Computed values

According to r²SCAN, Sc4Mg (I4/mmm) has a N(EF) of 0.64 per eV per atom.
At the r²SCAN level, TaNi4B2 (Cmmm) shows a N(EF) of 0.71 per eV per atom.
According to r²SCAN, TmTc2 (P63/mmc) has a N(EF) of 1.11 per eV per atom.
According to r²SCAN, HfPdZnIn (F-43m) has a N(EF) of 0.33 per eV per atom.
According to r²SCAN, NaNpPd2P2 (P-3m1) has a N(EF) of 0.39 per eV per atom.
According to r²SCAN, ScPd3 (P63/mmc) has a N(EF) of 0.29 per eV per atom.